DFT results

## Ca2Hf7O16 in R-3, electrons in the conduction band
r²SCAN+SOC results
thermopower at 300 K for a doping level of 1e+18 cm⁻³: -731 μV/K
thermopower at 300 K for a doping level of 1e+19 cm⁻³: -532 μV/K
thermopower at 300 K for a doping level of 1e+20 cm⁻³: -334 μV/K
thermopower at 300 K for a doping level of 1e+21 cm⁻³: -129 μV/K